DD-RSH-CAM with spin-orbit coupling gives Cu2MgSiTe4 in I-42m a calculated minimum direct energy gap less the fundamental gap with the dielectric-dependent range-separated hybrid DD-RSH-CAM of 0.09 eV.